[r2SCAN] ScAsSe3 in No. 11: lowest Γ-point phonon frequency excluding acoustic modes (imaginary reported as negative) = 29.52 cm⁻¹, mean linear thermal expansivity at 300 K = 17.89 10⁻⁶/K, average Grüneisen parameter at 300 K = 1.288, CP(T = 300 K) = 121.70 J/(mol K), standard entropy at 298.15 K = 192.25 J/(mol K)
[r2SCAN] ordered Si0.5Ge0.5 in No. 164: lowest Γ-point phonon frequency excluding acoustic modes (imaginary reported as negative) = 87.04 cm⁻¹, mean linear thermal expansivity at 300 K = 4.090 10⁻⁶/K, CTE perpendicular to c at 300 K = 3.930 10⁻⁶/K, CTE ∥ c at 300 K = 4.411 10⁻⁶/K, average Grüneisen parameter at 300 K = 0.623, CP(T = 300 K) = 21.50 J/(mol K)
[PBEsol] TiSSe in No. 62: lowest Γ-point phonon frequency excluding acoustic modes (imaginary reported as negative) = 27.41 cm⁻¹, mean linear thermal expansivity at 300 K = 20.37 10⁻⁶/K, average Grüneisen parameter at 300 K = 0.802, CP(T = 300 K) = 69.72 J/(mol K), standard entropy at 298.15 K = 93.75 J/(mol K)
[r2SCAN] InAl2P2As in No. 8: lowest Γ-point phonon frequency excluding acoustic modes (imaginary reported as negative) = 84.99 cm⁻¹, mean linear thermal expansivity at 300 K = 3.811 10⁻⁶/K, average Grüneisen parameter at 300 K = 0.572, CP(T = 300 K) = 130.08 J/(mol K), standard entropy at 298.15 K = 158.16 J/(mol K)